DFT results

formula  space group  case  theory  remark  result
MnAg2F6  No. 136  -  r²SCAN+U  has imaginary modes  minimum phonon frequency (negative if imaginary) -27 1/cm; phonon cut-off frequency ν_max 622 1/cm
beta-TeO2  Pbca  interstitial Te  r²SCAN+rVV10 with HSE06 band edges  further charges may be stable  no-phonon line energy for hole trapping by the defect in charge state 0 1.85 eV; Franck-Condon shift d_FC for capture of a hole by a center of charge 0 1.03 eV; PL peak position for radiative hole capture by the 0 charge state 0.82 eV; emission bandwidth at 300 K for hole capture by a center of charge 0 0.58 eV
monoclinic zirconia  No. 14  complex formed by germanium substituting for zirconium and tantalum substituting for zirconium  DFT (r2SCAN)  some electrons of Ge_Zr–Ta_Zr(-2) may be the host's own  (2-/-) level relative to the valence band maximum 4.20 eV
ZnPd2Co  No. 99  +1.5% (001) biaxial strain  MVS  -  calculated VBM–CBM gap 0.00 eV
NaZnSiO4H  No. 19  hole transport  r²SCAN + spin-orbit coupling  -  highest power factor normalised by the relaxation time at 300 K 15 ×10¹⁰ W/(m K² s); highest power factor normalised by the relaxation time at 600 K 22 ×10¹⁰ W/(m K² s); highest power factor normalised by the relaxation time at 900 K 24 ×10¹⁰ W/(m K² s)
Os7U4Si6  No. 229  -  DFT (r2SCAN)  -  largest atomic magnetic moment 1.45 μB; unsigned degree of spin polarisation at E_F 5 %
SnLaOS2  No. 129  -  DFT (r2SCAN)  -  reflectance at 450 nm 21 %; reflectance at 550 nm 23 %; reflectance at 633 nm 25 %; reflectance at 650 nm 25 %
SrMg2N2  P-3m1  Mg on Sr's site, in the growth that favours it most  r²SCAN with HSE06 band edges  -  formation energy (E_F = E_g/2) 1.31 eV
In3Al2P2Bi3  R3m  -  DFT (r2SCAN)  -  calculated VBM–CBM gap 0.00 eV
Ru5Hf2B2Sb  No. 127  -  DFT (r2SCAN)  -  real part of the dielectric function at 633 nm 16; ε_2 at 633 nm 20
Cr2AsSe  P-6m2  -  DFT (r2SCAN)  -  per-atom electron population of the occupied Se(4p) states 4.7; barycentre of the filled part of the Se 4p band referenced to the Fermi energy -4.42 eV
ZnBa2O3  No. 15  -  hybrid DFT (HSE06)  -  calculated VBM–CBM gap 4.41 eV